Calculated properties

Q: What does r²SCAN+rVV10 give for GdAgSe2 (space group No. 109)?
A: The main component V_zz of the EFG tensor at Ag is 3.64 ×10²¹ V/m², the Ag-site field-gradient asymmetry parameter is 0.05, the main component V_zz of the EFG tensor at Gd is -1.86 ×10²¹ V/m², the Gd-site field-gradient asymmetry parameter is 0.68, the unsigned quadrupole coupling constant (QCC) of Gd is 57.2 MHz and the highest Gd NQR frequency is 30.7 MHz.

Task: estimate the r2SCAN result for Fe2CoPdPt4 (space group No. 99).
Answer: logarithmic volume derivative of the magnetic moment 0.35 and bulk modulus of elasticity 220 GPa